Computed values

At the r2SCAN+U level, ScVO(PO4) in C2/c (remark: not an altermagnet) shows a maximum spin polarization of the current over all directions of 0.00 %, a maximum altermagnetic splitting ΔE_max of 0.00 eV and an average AM spin splitting of 0.000 eV.
At the r2SCAN+U level, AgFeF5 in C2/c (remark: not an altermagnet) shows a maximum spin polarization of the current over all directions of 0.00 %, a maximum altermagnetic splitting ΔE_max of 0.00 eV and an average AM spin splitting of 0.000 eV.
At the r2SCAN+U level, trirutile Ta2VO6 (remark: not an altermagnet) shows a maximum spin polarization of the current over all directions of 0.00 %, a maximum altermagnetic splitting ΔE_max of 0.00 eV and an average AM spin splitting of 0.000 eV.